DFT (r2SCAN) gives SnTi3O (Pm-3m) a magnetic moment of 0.67 μ_B/atom.

r2SCAN+DMFT at 600 K with a fixed double counting predicts that Al2CoFe (P4/mmm) (double counting: fixed, bands: r2scan, kelvin: 600) has a magnetic-ion PDOS normalized to the total DOS at the poorer DMFT gap edge (0 when the gap is absent or determined by a wide band) of 0.00 %.